| Crystal | Space group | Case | Method | Remark | Result |
|---|---|---|---|---|---|
| Pd6Ag5As | Immm, #71 | - | r2SCAN | - | As 4p electron count per atom (filled states) 3.3; barycentre of the filled part of the As 4p band referenced to the Fermi energy -5.07 eV |
| Zr2Ti3WC6 | P4/mmm, #123 | - | HSE06 | - | E_form -0.8 eV per atom |
| γ-molybdenum monocarbide | - | +1% biaxial strain in the (0001) plane | LDA | without LO-TO splitting | top zone-centre optical mode 613 cm⁻¹ |
| Fe2Ga | P63/mmc, #194 | - | r2SCAN | - | interband part of Im ε(ω) at a photon energy of 3 eV 11; interband part of Im ε(ω) at a photon energy of 5 eV 6.7 |